Computed values

crystal & symmetry & theory & result \\
\hline
hexagonal In2Ag & P63/mmc & r2SCAN meta-GGA & conventional cell volume 135.2 Å³; number of atoms in the cell 6; volume per atom 22.54 Å³ \\
trigonal Ag2AsGaO4 & P-3m1 & MACE-MPA-0 (machine-learned potential) & conventional cell volume 109.2 Å³; number of formula units Z 1 \\
tetragonal indium(II) sulfide & I4/mcm & PET-MAD-S 1.6 (machine-learned potential) & conventional cell volume 409.2 Å³; number of atoms in the cell 16 \\
anti-CdI2-type dititanium monoxide & - & SevenNet-l3i5 (machine-learned potential) & conventional cell volume 36.99 Å³; number of formula units Z 1 \\
trigonal Zn4STe3 & P3m1 & DFT (PBEsol) & conventional cell volume 205.5 Å³; number of formula units Z 1; volume per atom 25.69 Å³ \\
trigonal Sn2PbSe3 & P-3m1 & DFT-LDA & conventional cell volume 156.8 Å³; number of formula units Z 1 \\
monoclinic ThAg2Rb2O4 & C2/m & DFT (PBEsol) & conventional cell volume 344.2 Å³; number of atoms in the cell 18 \\
tetragonal Ru4MnSr10O20 & I4/mmm & r2SCAN meta-GGA & conventional cell volume (Z = 2) 950.6 Å³ \\
Ca3Cu5O8 & P4/mmm & r²SCAN+U & conventional cell volume (Z = 1) 188.6 Å³ \\
trigonal titanium(IV) oxide & P3221 & PET-MAD-S 1.6 (machine-learned potential) & conventional cell volume (9 atoms) 177.7 Å³; volume per atom 19.75 Å³ \\
Al31SiO48 & R3 & r2SCAN meta-GGA & conventional cell volume (hexagonal axes, 240 atoms) 2054 Å³; volume per atom 8.560 Å³ \\
trigonal CdHgP2S6 & P-31c & r²SCAN+rVV10 & conventional cell volume 440.2 Å³; number of formula units Z 2 \\
rhombohedral AlCdPSe & R3m & DFT (PBEsol) & conventional cell volume (hexagonal axes, 12 atoms) 283.7 Å³ \\
ScAlO3 & R32 & MACE-MPA-0 (machine-learned potential) & conventional cell volume (hexagonal axes) 309.8 Å³; number of formula units Z 6; volume per atom 10.33 Å³ \\
monoclinic MgLi2O2 & P21/c & r2SCAN meta-GGA & conventional cell volume (20 atoms) 186.6 Å³ \\
bcc indium metal & - & PET-OMAD-S (machine-learned potential) & conventional cell volume 51.67 Å³; number of atoms in the cell 2 \\